Computed values

YScAu2Cd2 (P4mm), 4 + 4 superlattice by PBEsol -> DOS within ~0.4 eV of EF 0.497 states/eV per atom
NiTa2P (P2_1/m) by r2SCAN -> G-modulus 130 GPa, Young's modulus (Y) 333 GPa, Poisson's coefficient ν 0.28, theoretical density 13.2 g/cc, B 248 GPa, AU 0.27
Mn7F16 (R-3) by r2SCAN+U -> mean phonon frequency ⟨ω⟩ for Mn atoms 222 cm^-1, mean phonon frequency ⟨ω⟩ for F atoms 269 cm^-1
Pt4Ni3Ti2 (C2/m) by r2SCAN -> stiffness coefficient c44 133 GPa, stiffness coefficient c55 86.1 GPa, stiffness coefficient c66 122 GPa, stiffness coefficient c15 24.6 GPa, stiffness coefficient c25 3.9 GPa, stiffness coefficient c35 -38.2 GPa
SnRhZr (P-62c) by r2SCAN -> CIELAB lightness 78, CIELAB a* -3, CIE b* 5, CIELAB chroma C* 6
NpSr2KO5 (Immm) by r2SCAN+U -> energy above hull (E_hull) 55 meV per atom, theoretical density 5.52 g/cc
AlGaS3 (Cmc2_1) by r2SCAN+rVV10 -> stiffness coefficient c44 7.5 GPa, stiffness coefficient c55 45.6 GPa, stiffness coefficient c66 16.8 GPa
WF5 (C2/c) by HSE06 -> calculated Eg^dir 1.76 eV